Task: estimate the r²SCAN result for Ba2TaO5 (space group Pnma).
Answer: unit cell volume (Z = 8) 997.1 Å³

Task: estimate the r2SCAN+rVV10 result for Ba6TlSb2I3 (space group C2/m).
Answer: unit cell volume (24 atoms) 1085 Å³

Q: What does GGA-PBEsol give for La2Pd3PtGa3Al3 (space group P3m1)?
A: The unit cell volume is 216.9 Å³, the number of atoms in the cell is 12 and the volume per atom is 18.08 Å³.

Task: estimate the r2SCAN+U+rVV10 result for KTlFe2Cl8 (space group C2/m).
Answer: unit cell volume 721.4 Å³, number of atoms in the cell 24 and volume per atom 30.06 Å³

Q: What does rVV10 give for 16H polytype of cadmium(II) iodide (space group P63mc)?
A: The unit cell volume is 877.7 Å³, the number of formula units Z is 8 and the volume per atom is 36.57 Å³.

Q: What does r²SCAN give for Rb3Lu(BO3)2 (space group P-3m1)?
A: The unit cell volume is 188.2 Å³ and the number of formula units Z is 1.

Q: What does LDA give for GeSi2O6 (space group C222)?
A: The unit cell volume is 255.8 Å³ and the number of atoms in the cell is 18.

Task: estimate the r²SCAN result for ZrTi2H4 (space group I41/a).
Answer: unit cell volume 258.7 Å³ and number of atoms in the cell 28

Task: estimate the GGA-PBEsol result for In2C3N6 (space group R-3c).
Answer: unit cell volume (hexagonal axes, 66 atoms) 932.3 Å³

Q: What does r2SCANh give for Mg7ZnGa16Si8As32 (space group I-42m)?
A: The unit cell volume is 2924 Å³, the number of atoms in the cell is 128 and the volume per atom is 22.84 Å³.

Q: What does r²SCAN give for La2LuAlO6 (space group C2/m)?
A: The unit cell volume is 255.2 Å³, the number of atoms in the cell is 20 and the volume per atom is 12.76 Å³.

Q: What does MACE-MPA-0 (machine-learned potential) give for Pd3B2 (space group Imma)?
A: The unit cell volume is 250.5 Å³ and the number of atoms in the cell is 20.

Task: estimate the rVV10 result for PtPbSeTe (space group Amm2).
Answer: unit cell volume 208.5 Å³ and number of atoms in the cell 8

Q: What does optB88-vdW give for RbHgBr3 (space group Pm-3m)?
A: The unit cell volume (Z = 1) is 174.1 Å³.

Task: estimate the optPBE-vdW result for Zr2S (space group P-3m1).
Answer: unit cell volume 61.64 Å³ and number of atoms in the cell 3

Q: What does r²SCAN give for Bi2Nb8O7 (space group I4/mmm)?
A: The unit cell volume is 552.2 Å³ and the number of formula units Z is 2.

Q: What does r²SCAN give for zirconium orthosilicate (space group F-43m)?
A: The unit cell volume (24 atoms) is 559.8 Å³.

Q: What does GGA-PBE give for CuMgO2 (space group P4/mmm)?
A: The unit cell volume is 38.22 Å³ and the number of atoms in the cell is 4.

Task: estimate the PET-OMat-S (machine-learned potential) result for TaSiAs (space group P3112).
Answer: unit cell volume 142.5 Å³ and number of formula units Z 3

Q: What does r²SCAN give for Lu2Au2Sn (space group P4/mbm)?
A: The unit cell volume is 221.9 Å³ and the number of atoms in the cell is 10.

Task: estimate the r2SCAN+rVV10 result for ScGeTe3 (space group P-31m).
Answer: unit cell volume 313.0 Å³, number of formula units Z 2 and volume per atom 31.30 Å³

Task: estimate the r²SCAN result for PdAl6 (space group P4/mmm).
Answer: unit cell volume 116.7 Å³ and number of atoms in the cell 7

Q: What does r²SCAN give for CaIrO3 (space group Cmcm)?
A: The unit cell volume is 226.0 Å³ and the number of atoms in the cell is 20.

Q: What does MACE-MPA-0 (machine-learned potential) give for Ge2SnN4 (space group Pm)?
A: The unit cell volume is 196.5 Å³ and the number of formula units Z is 2.